Formula & Symmetry & Functional & Remark & Magnetic moment per formula unit [μB] \\
\hline
intermetallic MgNi2Bi & Amm2 & r²SCAN+rVV10 & the magnetic order is undecided & 0.00 \\